Simulation summary

We ran r²SCAN+U on Cu2NiSiO5 in C2/m, #12 and found that its effective mass of electrons at an angle of 10° to the crystallographic a axis is 10 m_0, its electron effective mass me* at 10° from the (001) normal is 13 m_0 and its effective electron mass in the b direction is 35 m_0.
When Cu2CdSn3S8 in R-3m, #166 is calculated with r2SCAN, the in-plane electron effective mass m*ab is 0.19 m_0 and the electron effective mass along c is 0.33 m_0.
We ran r²SCAN+rVV10 on SbPoCl in P3m1, #156 and found that its in-plane electron effective mass m*ab is 0.10 m_0 and its electron effective mass along c is 0.24 m_0.
When Hg2AsCl2 in C2/m, #12 is calculated with r²SCAN+rVV10, the conduction-band effective mass 13° off the bc-plane normal is 0.28 m_0, the effective electron mass in the b direction is 0.30 m_0 and the me* (13° from [001]) is 0.36 m_0.